First-principles data

compound, symmetry, method, N(EF) [per eV per atom]
Ce2Ru2In3, Pnma, r2SCAN, 0.48
tetragonal Ni14GaSn, P4/mmm, r2SCAN, 1.07
tetragonal La2AgGa7, P4mm, r2SCAN, 0.26
monoclinic VPd2Pt8, C2/m, r2SCAN, 1.17
monoclinic La5Zn2Ga5, C2/m, r2SCAN, 0.57
orthorhombic Mg2Pt3Ga5, Cmc21, r2SCAN, 0.43
orthorhombic Nb2PtZn, Pmmm, r2SCAN, 0.60
orthorhombic Ti4Ru3Ir, Pmmm, r2SCAN, 0.36
orthorhombic Nb2VSb, Ama2, r2SCAN, 0.39
rhombohedral Ca3Mg2Ag7, R-3m, r2SCAN, 0.50
Zr2TaAl2, P4/mbm, r2SCAN, 0.74
orthorhombic Cr2Fe3Al3, Immm, r2SCAN, 0.54
monoclinic La2RhZn, P2/m, r2SCAN, 0.65
monoclinic Sc4GeTeSe2, P2/m, r2SCAN, 0.40
tetragonal CoRh5, P4/mmm, r2SCAN, 1.15
tetragonal Ti2CrNi9, P4/mmm, r2SCAN, 0.72
SrAu2Sn2, P21/m, r2SCAN, 0.39
tetragonal Mg2VRh3, P4/mmm, r2SCAN, 0.64
orthorhombic Y2RuSn2, Ibam, r2SCAN, 0.47
rhombohedral CaYIn4O8, R3m, r2SCAN, 0.11
hexagonal Nb4ZnGaC2, P-6m2, r2SCAN, 0.37
Y2Rh2Ga, Immm, r2SCAN, 0.50
Fe2RhGa, F-43m, r2SCAN, 0.76
tetragonal MoPt6Zn, P4/mmm, r2SCAN, 0.51
orthorhombic Sc2Pt3Ge2, Pbam, r2SCAN, 0.23
cubic CaCu3Ni4O12, Im-3, r2SCAN+U, 0.19
tetragonal PuAuAs2, P4/nmm, r2SCAN, 0.30
triclinic BaZnGa, P-1, r2SCAN, 0.38
Hf4Mo2Ga3C3, C2/c, r2SCAN, 0.27
orthorhombic AuGa4Se7, Pmn21, r2SCAN+rVV10, 0.37
rhombohedral Au, R-3m, r2SCAN, 0.29
monoclinic Sr3CaLa2Te6, C2/m, r2SCAN+rVV10, 0.43